| compound | space group | case | functional | remark | result | experiment |
|---|---|---|---|---|---|---|
| Nb5In2Ga | I4/mcm, No. 140 | - | r2SCAN meta-GGA | - | stiffness coefficient c11 276 GPa; stiffness coefficient c12 85.0 GPa; stiffness coefficient c13 101 GPa; stiffness coefficient c33 294 GPa; stiffness coefficient c44 64.1 GPa; stiffness coefficient c66 86.8 GPa | - |
| VNi3 | Fmmm, No. 69 | - | r2SCAN meta-GGA | - | a-axis length 4.935 Å; lattice parameter b 4.936 Å; unit-cell parameter c 7.129 Å; density ρ 8.682 g/cm3; mean NN distance 2.467 Å; mean interatomic distance between vanadium and its 12 nearest neighbouring atoms 2.486 Å | - |
| Sc2N | P63mc, No. 186 | +3.6% (11-20) biaxial strain | r2SCAN meta-GGA | - | min. optical phonon freq. at Γ (imag. as negative) 45.52 cm^-1 | - |
| Sc4AuC2Sb | P-6m2, No. 187 | - | r2SCAN meta-GGA | - | net μ_spin (SOC) 0.73 μB per formula unit | - |
| AgCuNiSn | R-3m, No. 166 | - | DFT (PBEsol) | without LO-TO splitting | top zone-centre optical mode 190 cm^-1 | - |
| In2AlN3 | P3m1, No. 156 | -3% (0001) biaxial strain | r2SCAN meta-GGA | - | calculated minimum direct band gap 0.589 eV | - |
| 2D heterostructure WSi2N4/ZrNCl | - | - | r²SCAN+rVV10 | - | E_bind 17.33 meV/Å^2; interlayer distance d 3.248 Å; interfacial dipole shift 0.007 eV | - |
| MgSnP2 | I-42d | - | r²SCAN + SOC | - | Seebeck coefficient S (undoped, DOS scattering, 900 K) -910 uV/K | - |
| Cs4AgI3 | Cmmm, No. 65 | at p = 8 GPa | r2SCAN meta-GGA | - | cell volume per atom 38.2 Å^3/atom | - |
| ScRhAu2 | I-4m2, No. 119 | - | HSE06 hybrid DFT | doubtful: it includes the strain energy of another functional's geometry | E_f -0.72 eV per atom | - |
| SrAg2Zn | R3m | (11-20) surface, 6.8 Å film | r²SCAN+rVV10 | doubtful: the cells may differ in a second way, such as a distortion that only some of them made, so their differences needn't come from the stated change | surface energy σ 0.89 J/m2 | - |
| VRu2Pt | P4/mmm | - | r2SCAN meta-GGA | - | EFG tensor eigenvalue V_zz for V -0.55 ×10²¹ V/m²; quadrupole asymmetry parameter for vanadium 0.00; modulus of the vanadium nuclear quadrupole coupling e²Qq/h 0.691 MHz; highest-frequency V NQR line 0.148 MHz; quadrupole asymmetry parameter for ruthenium 0.94 | - |
| Ca2Mo3O8 | P63mc, No. 186 | T/K = 300 | r²SCAN+U | - | median free path of the heat carriers 48 nm; median phonon group velocity (heat-carrying modes) 2.7 km s⁻¹; thermal-conductivity-weighted median phonon lifetime 15 ps | - |
| CrAsS | Pca21 | - | r2SCAN meta-GGA | - | G 67.1 GPa; E 164 GPa; Poisson's coefficient ν 0.22; density ρ 5.02 g/cm3; bulk modulus under hydrostatic loading 99.5 GPa; elastic anisotropy index Aᵁ 0.16 | - |
| CaUTaO6 | P-31c, No. 163 | - | HSE06 hybrid DFT | - | calculated band gap E_g 3.61 eV | - |
| CdGa2I6 | R3, No. 146 | - | r²SCAN+rVV10 shifted to the HSE06 gap | - | calculated absorption threshold measured from the band-gap energy 0.57 eV; energy at which direct absorption first reaches 10 per micrometre 3.11 eV; α at 589 nm (direct transitions only) 0.00 per μm; ideal solar cell efficiency for a 0.5 μm thick absorber with direct absorption only 2.8 % | - |
| Hf2Ga3 | Fdd2, No. 43 | - | r2SCAN meta-GGA | - | EFG tensor eigenvalue V_zz for Hf -5.41 ×10²¹ V/m²; quadrupole asymmetry parameter for hafnium 0.76; modulus of the hafnium nuclear quadrupole coupling e²Qq/h 441 MHz; highest-frequency Hf NQR line 88.7 MHz | - |
| Co7Ir | Fm-3m, No. 225 | - | r2SCAN meta-GGA | - | average phonon frequency of the Co atoms 200 cm^-1; average phonon frequency of the Ir atoms 142 cm^-1 | - |
| Zr3AlC2 MAX phase | P63/mmc, No. 194 | - | r²SCAN+rVV10 | - | density ρ 5.65 g/cm3; energy relative to competing phases 21 meV per atom; crystal binding energy relative to isolated atoms 7.05 eV per atom; density of states at the Fermi energy 0.26 per eV per atom | density 5.77 g/cm³ (theoretical density from lattice parameters) |
| Hg2SeS | I-42d, No. 122 | - | r²SCAN+rVV10 | - | mean Hg Bader volume 26.2 Å³; mean Se Bader volume 30.3 Å³; mean S Bader volume 26.2 Å³ | - |
| Sr6P3N | R-3, No. 148 | electrons as charge carriers | r²SCAN + SOC | - | peak thermoelectric power factor per relaxation time at 300 K 2.1 ×10¹⁰ W/(m K² s); peak thermoelectric power factor per relaxation time at 600 K 5.6 ×10¹⁰ W/(m K² s); peak thermoelectric power factor per relaxation time at 900 K 9.5 ×10¹⁰ W/(m K² s) | - |
| Ba2SnOF6 | Cc | at 300 K | r2SCAN meta-GGA | - | lattice thermal conductivity (k_L) 1.2 W/mK; lattice thermal conductivity κ_l in the absence of isotopic disorder 1.2 W/mK; lattice thermal conductivity of a polycrystal with 100 nm grains 1.1 W/mK; lattice thermal diffusivity α_L 0.55 mm²/s; isochoric heat capacity Cv 2.26 MJ/(m³ K); specific-heat-weighted anharmonic phonon linewidth in percent of frequency 5.4 | - |
| 2H-chromium disulfide | P63/mmc, No. 194 | - | r²SCAN+rVV10 | - | magnetic moment 0.00 Bohr magnetons per atom | - |
| P42/n Nb3Si(110) on Pnnm RuP2(010) | - | - | r²SCAN+rVV10 | - | smallest cross-interface atomic separation 2.45 Å; interface dipole (ID) -0.595 eV | - |